DFT results

When substitutional Mo on the Ta site (MoTa) in hexagonal perovskite Ba5O15Ta4 (Wyckoff 2c, x = 0, y = 0, z = 0.31, in the chemical potential limit that most favors the defect) is calculated with r²SCAN with HSE06 band edges, the E_form at the VBM (q = +1) is -3.41 eV, the E_form at the VBM (q = 0) is 0.14 eV and the E_form at the VBM (q = -1) is 4.28 eV.

We ran r²SCAN+U and HSE06 on NiO6SnTe [#163] and found that its high-frequency dielectric constant is 4.22, its lattice contribution to the static dielectric constant is 6.94, its refractive index is 2.05, its Δn is 0.080, its below-bandgap Fresnel reflectance is 0.119 and its electronic polarizability volume is 12.2 Å³ per formula unit.

We ran GGA-PBEsol on AsC2Ta3 [#194] and found that its frequency of the lowest Γ-point optical mode (negative values denote imaginary frequencies) is 59.25 cm-1.

When the (1-11) facet of CaFeLaO6Sb [#1] (terminated by half a plane of O, with FeSb beneath, from the bulk band edges) is calculated with r²SCAN+U, the VBM depth below vacuum is 4.52 eV.